Crystal	Space group	Functional	Remark	Result
monoclinic TeS2	C2	r2SCAN and r2SCAN+rVV10	signs depend on the cell's orientation	Pockels coefficient (r52) 1.64 pm/V; Pockels coefficient (r41) 0.96 pm/V
Cu2Zn6Al	C2/m	r²SCAN	-	resistivity times mean free path along worst axis 11.0 ×10⁻¹⁶ Ω m²
hexagonal YRh6Ge3Si	P-6m2	r²SCAN	-	interband ε2 (0.5 eV) 39; interband ε2 (0.75 eV) 38; interband ε2 (1 eV) 36; interband ε2 (1.25 eV) 29; interband ε2 (1.5 eV) 28; interband ε2 (2 eV) 21
AgIrAsO6	P-31c	r²SCAN	-	mean phonon frequency (Ag) 109 cm-1; mean phonon frequency (Ir) 190 cm-1; mean phonon frequency (As) 262 cm-1; mean phonon frequency (O) 455 cm-1